Calculated properties

C$_2$GaZnZr$_4$ (P$\bar{6}$m2, hexagonal), (11$\bar{2}$0) surface, t$_{film}$ = 6.6 Å; DFT-PBEsol; work function 2.97 eV
CuHgInTe3 (Cm), (100) surface, ending in HgTe over In; r2SCAN+rVV10; work function 3.50 eV
ternary skutterudite Rh2Ge3Se3 (R-3), (01-12) surface, ending in 2 Ge over 2 Se; DFT-r2SCAN; work function 4.69 eV
BHf$_4$N$_3$ (Pm$\bar{3}$m, cubic), (1 1 0) surface, half a layer of Hf$_2$N$_2$ termination above Hf$_2$BN; DFT-r2SCAN; work function 2.53 eV